tetragonal AgHg2AsCl2 (space group I-42d, tetragonal) by r2SCAN meta-GGA → magnetic moment 0.00 μB per atom